Calculated properties

Q: What does r2SCAN+rVV10 give for InTe(100) grown on AlInP2(100) [zincblende (110)] (remark: this method failed a lab check: work of separation)?
A: The ideal work of separation (W_sep) is 0.561 J/m².